Simulation summary

Crystal; Space group; Method; Result
La2YP2; #127; r²SCAN+rVV10; "conventional cell volume 254.6 Å³; number of formula units Z 2; volume per atom 25.46 Å³"
WBi3; #129; r²SCAN+rVV10; "unit cell volume (Z = 20) 2319 Å³; volume per atom 28.99 Å³"